{"compound": "In-Pb-Bi compound In4PbBi3", "space_group": "I4/mcm", "system": "(301) face", "method": "r2SCAN+rVV10", "surface energy per unit area [J m⁻²]": 0.5}
{"compound": "CsPuHBr6", "space_group": "P1", "method": "r2SCAN+rVV10", "E_above_hull [meV atom⁻¹]": 59, "E_coh per atom [eV/atom]": 3.14, "mass per unit volume [g/cm³]": 4.40, "formation energy per atom including spin-orbit coupling [eV/atom]": -1.403}
{"compound": "Pt-In compound Pt3In7", "space_group": "Im-3m", "method": "r2SCAN + spin-orbit coupling", "remark": "The undoped crystal's own electrons and holes change the coefficient by 10 μV/K or more up to 10²¹ per cm³ at 300 K, up to 10²¹ at 600 K and up to 10²¹ at 900 K, and the second set's often at heavier doping and lower temperature too. Those values, of which some even have their sign reversed, hang on the overlap, and on giving electrons and holes the same relaxation time. HSE06 gives these bands no gap", "Seebeck coefficient α at 300 K without doping [μV/K]": 0, "Seebeck coefficient α at 600 K without doping [μV/K]": -2, "Seebeck coefficient α at 900 K without doping [μV/K]": -2}
{"compound": "Ba2SnPbO6 (barium tin lead oxide)", "space_group": "C2/m", "system": "+2% axial strain in the [100] direction", "method": "DFT (r2SCAN)", "lowest optical phonon frequency at Γ (imaginary shown as negative) [cm-1]": -33.58}
{"compound": "BaLaAgSe3 (barium lanthanum silver selenide)", "space_group": "Cmcm", "system": "(130) face, terminated by Ag over BaSe, from the bulk band edges", "method": "r2SCAN+rVV10", "surface ionization potential [eV]": 4.5}
{"compound": "VRh3 on SiGe(001)", "method": "DFT (r2SCAN)", "interfacial energy [J m⁻²]": -0.70}
{"compound": "Na3Cd2AsO6", "space_group": "C2/m", "system": "H interstitial, in the growth environment that most promotes this defect", "method": "r2SCAN with HSE06 band edges", "remark": "further charges may be stable", "defect formation energy ΔH_D,q (q = +1, E_F = E_V) [eV]": -1.09, "defect formation energy ΔH_D,q (q = -1, E_F = E_V) [eV]": 4.26}
{"compound": "GaSb", "space_group": "F-43m", "system": "Zr migration by the interstitial mechanism, zinc-blende, charge +2, unpaired electrons: 2", "method": "DFT (r2SCAN)", "remark": "If the spin changes on the way, to 0 unpaired electrons, the barrier in r2SCAN could be as low as 1.59 eV", "migration barrier for 3D percolation [eV]": 1.71}
{"compound": "CaPo", "space_group": "Fm-3m", "system": "temperature: 300, bands: hse06, carriers: electrons, doping: 19", "method": "r2SCAN's bands fitted to HSE06's (with spin-orbit coupling)", "SOC-included HSE06 gap of the input bands [eV]": 1.21}
{"compound": "TlRuBrCl6", "space_group": "P1", "method": "r2SCAN+rVV10", "first-neighbor distance r(Ru–Cl) [Å]": 2.28, "first-neighbor distance r(Br–Cl) [Å]": 2.41, "first-neighbor distance r(Tl–Cl) [Å]": 3.10}
{"compound": "MnGa2PoO8", "space_group": "Cmmm", "method": "DFT (r2SCAN)", "total magnetic moment per atom [Bohr magnetons per atom]": 0.0}
{"compound": "Li5Fe3O2F10", "space_group": "P1", "method": "r2SCAN+U", "E_above_hull [meV atom⁻¹]": 76, "mass per unit volume [g/cm³]": 3.45}